{"compound": "NaMn2O4", "space_group": "Pnma", "method": "DFT-r2SCAN", "magnetic moment [μB per formula unit]": 7.0}